- LiNbTe$_2$ [P6$_3$/mmc, no. 194]: r²SCAN, Reuss's bound at 300 K Reuss bulk modulus at 300 K by r2SCAN 49 GPa